crystal	space group	method	result
Sr8MgAg2	C2/m, #12	r2SCAN	states at the Fermi level per eV per atom of its element (Sr 4d) 0.82; states at the Fermi level per eV per atom of its element (Ag 4d) 0.028
Zr3Mn2Al6	Pmmn	r2SCAN	states at the Fermi level per eV per atom of its element (Zr 4d) 0.97; states at the Fermi level per eV per atom of its element (Mn 3d) 0.92; states at the Fermi level per eV per atom of its element (Al 3p) 0.20
WMo15	Cmmm, #65	r2SCAN	states at the Fermi level per eV per atom of its element (W 5d) 0.38; states at the Fermi level per eV per atom of its element (Mo 4d) 0.47
IrPd5	Cmmm, #65	r2SCAN	states at the Fermi level per eV per atom of its element (Ir 5d) 2.53; states at the Fermi level per eV per atom of its element (Pd 4d) 1.21
Sb2AsP	Pm, #6	r2SCAN+rVV10	states at the Fermi level per eV per atom of its element (Sb 5s) 0.019; states at the Fermi level per eV per atom of its element (Sb 5p) 0.064; states at the Fermi level per eV per atom of its element (As 4s) 0.021; states at the Fermi level per eV per atom of its element (As 4p) 0.079; states at the Fermi level per eV per atom of its element (P 3p) 0.051
YZn6Ga2	P4/mmm, #123	r2SCAN	states at the Fermi level per eV per atom of its element (Y 4d) 0.47; states at the Fermi level per eV per atom of its element (Zn 3d) 0.007; states at the Fermi level per eV per atom of its element (Ga 4s) 0.069; states at the Fermi level per eV per atom of its element (Ga 4p) 0.19
YSc6Mg	P-6m2, #187	r2SCAN	states at the Fermi level per eV per atom of its element (Y 4d) 0.91; states at the Fermi level per eV per atom of its element (Sc 3d) 0.86
Sr2InAl	P4/mmm, #123	r2SCAN	states at the Fermi level per eV per atom of its element (Sr 4d) 0.38; states at the Fermi level per eV per atom of its element (In 5s) 0.043; states at the Fermi level per eV per atom of its element (In 5p) 0.55; states at the Fermi level per eV per atom of its element (Al 3p) 0.59